- NaGdSe2 [R-3m]: r²SCAN+rVV10 total magnetic moment per atom 0.00 μB per atom